compound, symmetry, system, functional, mean strain normal to the load axis [%]
Mg2Zn2S3Se, P3m1, +1% uniaxial strain along [11-20], r2SCAN meta-GGA, -0.320
hexagonal silica, "P6₃22, no. 182", +0.8% uniaxial strain along [0001], HSE06 hybrid DFT, -0.294
hexagonal chromium vanadium tungsten nitride CrV₂WN₄, "P6̄m2, no. 187", +3% uniaxial strain along [0001], r2SCAN meta-GGA, -0.571
SnSSe, I41md, +1% uniaxial strain along [110], r2SCAN meta-GGA, -0.301
rhombohedral Ga₃BP₄, "R3m, no. 160", +2% uniaxial strain along [0001], r2SCAN meta-GGA, -0.354
CaAu2Sn7, I4/mmm, +0.75% uniaxial strain along [001], r2SCAN meta-GGA, -0.282
rhombohedral cobalt nickel germanide Co₂NiGe₂, "R3m, no. 160", -1.6% uniaxial strain along [11-20], r2SCAN meta-GGA, 0.668
rhombohedral InAl₄PAs₄, "R3m, no. 160", -1.5% uniaxial strain along [0001], r2SCAN meta-GGA, 0.320
tetragonal CaAgTeF, "P4/nmm, no. 129", -0.5% uniaxial strain along [001], HSE06 hybrid DFT, 0.151
delafossite LaCuO2, R-3m, +2% uniaxial strain along [11-20], HSE06 hybrid DFT, -0.543